## monoclinic intermetallic TiNbAl6 (C2/m, monoclinic)
revTPSS results
remark: doubtful: it includes the strain energy of another functional's geometry
formation energy per atom: -0.42 eV/atom

## monoclinic SrCa5O6 (strontium calcium oxide) (C2/m, monoclinic)
r²SCAN results
formation energy per atom: -3.16 eV/atom